* Ge2TeS (P2_1/c, monoclinic): r2SCAN+rVV10 unit cell volume 402.7 Å³, number of atoms in the cell 16
* RbKNaSb (P-6m2, hexagonal): DFT-r2SCAN unit cell volume 317.0 Å³, number of atoms in the cell 8
* Ta5NbN6 (Imm2, orthorhombic): PET-MAD-S 1.6 (machine-learned potential) cell volume V (24 atoms) 274.3 Å³, volume per atom 11.43 Å³
* AgMg2InSe4 (Cm, monoclinic): DFT-HSE06 cell volume 436.6 Å³, number of formula units Z 2